Computed values

NbHfLaO6 (space group P-31c, trigonal) was studied in SevenNet-l3i5+D3(BJ) (machine-learned potential), where its unit-cell volume (Z = 2) equals 257.8 Å³. Sn2CuAg (space group P4/mmm, tetragonal) was studied in PET-OMat-S (machine-learned potential), where its cell volume equals 82.44 Å³, its number of atoms in the cell equals 4 and its volume per atom equals 20.61 Å³. Within r2SCAN, potassium pentafluoroantimonate(III) (K2SbF5) (space group Cmcm, orthorhombic) is found to have a unit-cell volume (Z = 4) of 541.1 Å³ and a volume per atom of 16.91 Å³. Within PBEsol, AlGa2P2As (space group I-4m2, tetragonal) is found to have a unit cell volume (Z = 2) of 252.4 Å³ and a volume per atom of 21.03 Å³. Within PET-MAD-S 1.6+D3(BJ) (machine-learned potential), indium monotelluride (InTe) (space group C2/m, monoclinic) (remark: doubtful: it relaxed to a cell whose proportions differ from the given one's by over 8%) is found to have a conventional cell volume (8 atoms) of 259.2 Å³. Within r²SCAN+rVV10, La2Cs2Te3S (space group P3m1, trigonal) is found to have a unit cell volume of 318.0 Å³ and a number of atoms in the cell of 8. Within PET-OMAD-S (machine-learned potential), HgLi2I4 (space group P-42m, tetragonal) is found to have a unit cell volume of 246.0 Å³ and a number of atoms in the cell of 7. Hf8Fe3Ni (space group P422) was studied in HSE06, where its cell volume equals 218.0 Å³, its number of atoms in the cell equals 12 and its volume per atom equals 18.16 Å³. Within PET-OMat-S (machine-learned potential), aluminum monoxycarbide (Al2CO) (space group I-42d, tetragonal) is found to have a volume of the unit cell (Z = 4) of 183.0 Å³. PdLaTe (space group P-6m2, hexagonal) was studied in HSE06, where its conventional cell volume (Z = 1) equals 75.87 Å³. NaSrHfNbO6 (space group F-43m) was studied in SCAN, where its unit cell volume (Z = 4) equals 520.4 Å³ and its volume per atom equals 13.01 Å³. PdTiS2 (space group R3m) was studied in r²SCAN+rVV10, where its volume of the unit cell (hexagonal axes) equals 203.8 Å³ and its number of atoms in the cell equals 12.